Sc2TiNi9 (P4/mmm) by r2SCAN → ρλ along the worst axis 18.9 ×10⁻¹⁶ Ω m², current spin polarization -1 %
VMnGa5 (Cmmm) by r2SCAN → Ga 4p PDOS per atom integrated over occupied states 2.2, DOS-weighted average of E − E_F over occupied Ga 4p states -4.08 eV
Pb5SrTe6 (C2/m, No. 12) by r2SCAN+rVV10 → average partial charge on strontium by Bader partitioning 1.46 e, average partial charge on lead by Bader partitioning 0.78 e, average partial charge on tellurium by Bader partitioning -0.90 e
WLaO5 (P-1, No. 2) by r2SCAN+rVV10 → calculated direct band gap 3.14 eV
Sr5Si2As (I4/mcm, No. 140) by r2SCAN → avg. Bader vol. (Sr) 22.9 Å^3, avg. Bader vol. (Si) 40.2 Å^3, avg. Bader vol. (As) 50.5 Å^3
CoHf2 (Pnma, No. 62) by r2SCAN → Co-site V_zz 3.44 ×10²¹ V/m², asymmetry parameter of the electric field gradient at Co 0.53, modulus of the cobalt nuclear quadrupole coupling e²Qq/h 34.9 MHz, highest-frequency Co NQR line 7.27 MHz
Sc4PtSe2S (P2/m, No. 10) by r2SCAN → avg. Bader vol. (Pt) 31.2 Å^3, avg. Bader vol. (Sc) 11.0 Å^3, avg. Bader vol. (Se) 29.4 Å^3, avg. Bader vol. (S) 25.9 Å^3
BiAlPb2O6 (I4/m, No. 87) by WC → electron band mass 1.12 m_0
BaCO3(100) (Pnma) on a CaZn2P2(0001) (P-3m1) substrate by r2SCAN+rVV10 → interfacial work of separation 0.54 J m-2, shortest nearest-neighbour distance across the interface 2.08 Å, interfacial dipole shift -1.02 eV
MoWTe2Se2 (P-6m2, No. 187), Re dopant on a Mo site, in the growth limit that most favours this defect by r2SCAN+rVV10 with HSE06 band edges (remark: further charges may be stable) → defect formation energy ΔH_D,q (q = +1, E_F = E_V) -0.03 eV, defect formation energy ΔH_D,q (q = 0, E_F = E_V) 1.00 eV
wurtzite gallium(III) arsenide (P63mc, No. 186), neutral Ga-site vacancy, under gallium-rich conditions by r2SCAN → defect formation energy 3.42 eV
PdCu5Ti2 (I4/mmm, No. 139) by WC → electronic density of states near the Fermi level (within about 0.4 eV) 1.346 states/eV per atom, spin polarization near the Fermi level 12.10 %, maximum local spin moment 0.429 Bohr magnetons